Computed values

crystal & symmetry & method & permittivity at 633 nm (ε1) & permittivity at 633 nm (ε2) \\
\hline
cubic La$_{12}$Ni$_{6}$Sn & #204 & r2SCAN meta-GGA & -3.5 & 17 \\
tetragonal Y$_{3}$BC$_{3}$ & #123 & r2SCAN meta-GGA & 5.8 & 7.3 \\
PuB4 & P4/mbm & r2SCAN meta-GGA & 3.5 & 20 \\
Sc2InS4 & Fd-3m & r2SCAN meta-GGA & 3.4 & 2.3 \\
cubic Ba$_{2}$ZnSn & #225 & r2SCAN meta-GGA & 0.02 & 23 \\
double perovskite Ba$_{2}$NiOsO$_{6}$ & - & r2SCAN+U & 6.8 & 0.44 \\
NbFeNiRu & Pmmm & r2SCAN meta-GGA & 5.9 & 45 \\
rhombohedral Ca$_{2}$Pt$_{7}$ & #166 & r2SCAN meta-GGA & -12 & 21 \\
Ti4VAu3 & P4/mmm & r2SCAN meta-GGA & -2.5 & 19 \\